Calculated properties

When tetragonal YTiPt (P4/nmm, no. 129) is calculated with PBEsol+DMFT, the γ is 8.616 mJ/(mol K²). We ran r2SCAN on YSc2InO (P4/mmm) and found that its formation energy relative to the convex hull is 35 meV per atom, its cohesive energy per atom is 5.06 eV/atom, its DOS(EF) is 0.72 per eV per atom, its γ_band is 8.45 mJ/(mol K²) and its theoretical density is 5.43 g/cm³. We ran r2SCAN on triclinic Sr4PdTi3O12 (P-1, no. 2) and found that its isochoric molar heat capacity at 50 K is 68 J/(mol K), its isochoric molar heat capacity at 100 K is 182 J/(mol K), its isochoric molar heat capacity at 200 K is 328 J/(mol K), its isochoric molar heat capacity at 298 K is 398 J/(mol K), its isochoric molar heat capacity at 600 K is 468 J/(mol K) and its isochoric molar heat capacity at 1000 K is 488 J/(mol K). We ran PBEsol on trigonal SrAl2C2 (P-3m1, no. 164) and found that its lowest optical phonon frequency at Γ (imaginary shown as negative) is 142.8 cm-1, its isotropically averaged linear thermal expansion coefficient (TEC) at room temperature is 7.717 10⁻⁶/K, its linear thermal expansion coefficient perpendicular to the c axis at room temperature is 5.764 10⁻⁶/K, its αc at room temperature is 11.62 10⁻⁶/K, its Grüneisen parameter at room temperature is 1.258 and its constant-pressure heat capacity at room temperature is 94.70 J/(mol K).